Computed values

DFT (r2SCAN) predicts that KTlCdHfS4 (space group #23) has a unit cell volume (Z = 2) of 412.1 Å³. r2SCAN+D4+SOC predicts that KMg2Cd2Sb3 (potassium magnesium cadmium antimonide) (space group #166) has a unit cell volume (hexagonal axes) of 725.1 Å³ and a number of atoms in the cell of 24. RPBE predicts that Cs2CdSn3Se8 (cesium cadmium tin selenide) (space group #19) (remark: it relaxed far from the starting structure) has a unit cell volume (56 atoms) of 2458 Å³. rVV10 predicts that CrRh3 (space group Pm-3m) has a unit cell volume (Z = 1) of 55.77 Å³ and a volume per atom of 13.94 Å³. PET-MAD-S 1.6+D3(BJ) (machine-learned potential) predicts that LiCuAl2Se4 (space group I-4) has a unit cell volume of 350.0 Å³ and a number of atoms in the cell of 16. DFT-PBEsol predicts that intermetallic Th3Rh3Al2Ga (space group #38) has a unit cell volume of 358.0 Å³ and a number of formula units Z of 2. hybrid DFT (HSE06) gives hexagonal WSi2 (space group #181) a unit cell volume of 119.6 Å³, a number of atoms in the cell of 9 and a volume per atom of 13.29 Å³. DFT (r2SCAN) predicts that intermetallic TiVMo2 (space group #216) has a unit cell volume (Z = 4) of 245.0 Å³. hybrid DFT (HSE06) gives Zn4Sb2O9 (space group #165) a unit cell volume of 329.1 Å³ and a number of formula units Z of 2. DFT (LDA) gives AgLiS (space group Cmcm) a unit cell volume (12 atoms) of 207.3 Å³ and a volume per atom of 17.27 Å³. DFT-PBEsol gives Tl5Te2Br (space group #140) a unit cell volume of 1016 Å³ and a number of atoms in the cell of 32. r2SCAN+U predicts that AlIr5V6O24 (aluminum iridium vanadium oxide) (space group #35) has a unit cell volume (72 atoms) of 727.9 Å³. BLYP predicts that α-Ga2O3 has a unit cell volume (hexagonal axes) of 316.6 Å³ and a number of atoms in the cell of 30. DFT-PBEsol gives TiGeSi (space group C2/c) a unit cell volume of 175.8 Å³ and a number of atoms in the cell of 12. PET-OMat-S (machine-learned potential) predicts that intermetallic NbW4 (space group #87) has a unit cell volume (10 atoms) of 165.3 Å³ and a volume per atom of 16.53 Å³. DFT (r2SCAN) predicts that A15 Mo3Al (space group Pm-3n) has a unit cell volume of 121.0 Å³, a number of atoms in the cell of 8 and a volume per atom of 15.12 Å³. Stillinger-Weber (force field) predicts that HgSe (mercury selenide) (space group #36) has a unit cell volume of 225.2 Å³ and a number of atoms in the cell of 8. DFT (r2SCAN) gives Ga2SnTe3 (gallium tin telluride) (space group #160) a unit cell volume (hexagonal axes) of 619.2 Å³, a number of atoms in the cell of 18 and a volume per atom of 34.40 Å³. DFT (r2SCAN) gives HfTiRh (space group I4mm) a unit cell volume (Z = 2) of 101.4 Å³. DFT (r2SCAN) gives LaPt2B (lanthanum platinum boride) (space group #180) a unit cell volume of 213.0 Å³ and a number of formula units Z of 3. DFT-PBEsol gives Heusler LuNi2Sn (space group Fm-3m) a unit cell volume of 251.4 Å³, a number of atoms in the cell of 16 and a volume per atom of 15.71 Å³. DFT (r2SCAN) predicts that Zr2PdSe6 (space group C2/m) has a unit cell volume (Z = 2) of 394.8 Å³. RPBE predicts that YSi2VO8 (space group #119) has a unit cell volume of 269.4 Å³ and a number of formula units Z of 2. PET-MAD-S 1.6 (machine-learned potential) gives γ-SnF2 a unit cell volume (Z = 4) of 216.3 Å³.